DFT results

Q: What does LDA give for RbNaPH in P3m1, #156?
A: The unit cell volume is 90.01 Å³, the number of atoms in the cell is 4 and the volume per atom is 22.50 Å³.

Task: estimate the rVV10 result for C14H18Cu2Cl4N2 in C2/m, #12.
Answer: unit cell volume (80 atoms) 859.2 Å³